Calculated properties

monoclinic Sc6Ge2SbS3 (C2/m, #12) by r²SCAN → modulus of rigidity 54.2 GPa, Young's modulus (Y) 134 GPa, Poisson's ratio σ 0.23, crystallographic density D_x 4.33 g/cm3, bulk modulus under hydrostatic loading 83.2 GPa, Ranganathan–Ostoja-Starzewski anisotropy index 0.35
rhombohedral BaZn3V2O8(OH)2 (R-3m, #166), Si_V defect by r²SCAN with HSE06 band edges (remark: By its imaginary polar vibration the perfect crystal would distort at 0 K, and these numbers are for the undistorted form) → number of unpaired electrons in the 0 charge state 1, number of unpaired electrons in the -1 charge state 0.00
tetragonal Nb3Co5B2 (P4/mbm, #127) by r²SCAN → elastic constant C11 341 GPa, elastic constant C12 193 GPa, elastic constant C13 197 GPa, elastic constant C33 315 GPa, elastic constant C44 155 GPa, elastic constant C66 101 GPa
C11H7Cl2NS (P21) by r²SCAN+rVV10 → C–H nearest-neighbor distance 1.08 Å, C–N nearest-neighbor distance 1.31 Å, minimum C–C interatomic distance 1.38 Å, C–Cl nearest-neighbor distance 1.72 Å, C–S nearest-neighbor distance 1.75 Å
CsK2Br3 (P-3m1), neutral Cs-on-K antisite, 24-atom cell by PBEsol → calculated largest spacing between adjacent energy levels near the Fermi level 4.301 eV, calculated occupied-unoccupied gap 4.301 eV
LiAg2Bi3S6 (C2/m) by r²SCAN → E above hull 8 meV/atom, cohesive energy 3.15 eV/atom, crystallographic density D_x 6.54 g/cm3, energy of formation including the spin-orbit interaction -0.407 eV/atom
WS2 on TiNBr by r²SCAN+rVV10 with HSE06 band edges (remark: this method failed a lab check: barrier for holes) → hole barrier from TiNBr into WS2 -1.09 eV
O3-type sodium chromium disulfide by r²SCAN → crystallographic density D_x 3.23 g/cm3, E_hull (compound itself excluded from the hull) -106 meV/atom, cohesive energy 3.89 eV/atom [experiment: density 3.3 g/cm³ (caswellsilverite, calculated from cell, X-ray)]
monoclinic Ba6Au3Sn (P2_1/m, #11) by r²SCAN → worst-axis resistivity scaling figure of merit ρ_0 × λ 93.3 ×10⁻¹⁶ Ω m²
orthorhombic KLi2P (Pmmn, #59) by r²SCAN → calculated smallest direct gap 1.466 eV
Mg6Sn5Bi (Immm), (001) surface, 21.7 Å film by PBEsol → surface energy per unit area 0.58 J m⁻²
V3Si2O8 (Pc) by r²SCAN+U → effective mass of electrons along the crystallographic b axis 4.6 mₑ
monoclinic Pu4C2Br5 (C2/m, #12) by r²SCAN+rVV10 → net μ_spin (SOC) 20.39 μB per formula unit
trigonal Ta2WCN2 (P3m1, #156), Vac_N^× defect (next to 6 Ta), 24-atom simulation cell, with respect to the elemental phases by r²SCAN → energy of formation 4.98 eV
triclinic CuCoIn2Se5 (P1, #1) by r²SCAN+rVV10 (remark: the magnetic order is undecided) → total magnetic moment per atom 0.01 μB/atom
triclinic TlInH2S2 (P-1, #2) by r²SCAN+D3(BJ) → static dielectric constant ε_0 7.6
cubic K2HfRuO6 (Fm-3m, #225) by PBEsol (remark: doubtful) → average volume per atom 12.5 Å3/atom
rhombohedral Hf3VC3N (R3m, #160) by r²SCAN → average volume per atom 11.4 Å3/atom
Nb2Pd3 (Immm), -3% uniaxial strain along [010] by MACE-MPA-0 (machine-learned potential) → average volume per atom 16.0 Å3/atom
1L lead iodide contacted by titanium ditelluride by r²SCAN+rVV10 with HSE06 band edges (remark: this method failed a lab check: a barrier's change between two contacts, against spectra) → hole barrier height 1.81 eV
P4/mmm MnGa(001)/Fm-3m calcium fluoride (111) by r²SCAN+rVV10 (remark: this method failed a lab check: work of separation) → work of separation 0.46 J m⁻²
wurtzite aluminum nitride (P6_3mc, #186), +1% uniaxial deformation along [0001] by r²SCAN → strain-induced change in total energy 1.063 meV/atom, uniaxial stress (+ tensile, − compressive) 3.530 GPa
Yb on InGaP2(110) by r²SCAN with HSE06 band edges (remark: this method failed a lab check: a barrier's change between two contacts on one III–V crystal; this method failed a lab check: a barrier's change between two nitrides or other such compounds on Si or Ge) → hole barrier height 1.03 eV
orthorhombic Sr2Au2Al (Fdd2, #43) by r²SCAN → electric field gradient V_zz at Sr -4.68 ×10²¹ V/m², strontium electric field gradient (EFG) asymmetry parameter 0.84, magnitude of the Sr quadrupole coupling constant 34.5 MHz, Sr NQR frequency ν_NQR (highest line) 5.40 MHz, electric field gradient V_zz at Al -1.44 ×10²¹ V/m², aluminum electric field gradient (EFG) asymmetry parameter 0.95
CuAuSb4 (P21/c) by r²SCAN → Cu–Sb nearest-neighbor distance 2.65 Å, Au–Sb nearest-neighbor distance 2.77 Å
orthorhombic LaAgIn6 (Cmmm, #65) by r²SCAN → interband contribution to ε_2 at 3 eV 8.6, interband contribution to ε_2 at 5 eV 3.9
orthorhombic Cs2RbInSb2 (Ibam, #72) by r²SCAN+rVV10 → electric field gradient V_zz at Cs -8.25 ×10²¹ V/m², cesium electric field gradient (EFG) asymmetry parameter 0.58, magnitude of the Cs quadrupole coupling constant 0.684 MHz, Cs NQR frequency ν_NQR (highest line) 0.141 MHz, electric field gradient V_zz at Rb -6.25 ×10²¹ V/m², rubidium electric field gradient (EFG) asymmetry parameter 0.56
monoclinic Sr2Ga2Al (C2/m, #12) by r²SCAN → modulus of rigidity 27.1 GPa, Young's modulus (Y) 66.0 GPa, Poisson's ratio σ 0.22, crystallographic density D_x 4.00 g/cm3, bulk modulus under hydrostatic loading 38.0 GPa, Ranganathan–Ostoja-Starzewski anisotropy index 0.41
triclinic Hf15SiO32 (P1, #1) by r²SCAN → E above hull 63 meV/atom, cohesive energy 7.67 eV/atom, crystallographic density D_x 9.91 g/cm3, energy of formation including the spin-orbit interaction -3.690 eV/atom, cohesive energy E_c including the spin-orbit interaction 7.56 eV/atom
YAlTiO5 (Pbam), holes by HSE06 + spin-orbit coupling (remark: The holes are so heavy that they may hop rather than move in bands, which the calculation assumes) → thermopower S with 1e+18 carriers/cm³ at 600 K 825 μV K⁻¹, thermopower S with 1e+19 carriers/cm³ at 600 K 627 μV K⁻¹, thermopower S with 1e+20 carriers/cm³ at 600 K 428 μV K⁻¹, thermopower S with 1e+21 carriers/cm³ at 600 K 231 μV K⁻¹
tetragonal Rb4RhSbCl12 (P4/mmm, #123) by HSE06 → calculated electronic band gap E_g with SOC included 1.15 eV
TiMoTe3F (P3m1) by r²SCAN+rVV10 and HSE06 → largest ω_LO among the polar modes 406 cm^-1